Calculated properties

Crystal; Symmetry; Method; Remark; Net moment [μB per formula unit]
orthorhombic AgRa6S5; #63; r2SCAN+rVV10; -; 0.00
hexagonal MnTe; #194; GGA-PBEsol; other calculations of this phase find no net moment; 1.99
orthorhombic Mn2O15Pb5Ti3; #25; PBE+U; another spin order may be lower; 6.08
tetragonal B2O9Si2Zn2; #81; r2SCAN+rVV10; -; 0.00